{"compound": "Li3Sc5S8", "space_group": "R-3m", "method": "r2SCAN meta-GGA", "magnetic moment per atom [μ_B/atom]": 0.00}
{"compound": "Cr23OsO72", "space_group": "Pm", "method": "r2SCAN+rVV10", "remark": "the magnetic order is undecided", "magnetic moment per atom [μ_B/atom]": 0.02}
{"compound": "Rb3Sc2PuSe6", "space_group": "C2/m", "method": "r2SCAN+rVV10", "magnetic moment per atom [μ_B/atom]": 0.42}
{"compound": "BaMn2Ge2", "space_group": "I4/mmm", "method": "r2SCAN meta-GGA", "magnetic moment per atom [μ_B/atom]": 0.00}